Computed values

MgZn3O4 (space group Amm2) by MACE-MPA-0 (machine-learned potential) => energy relative to the ordered I-42m structure 0.441 meV atom⁻¹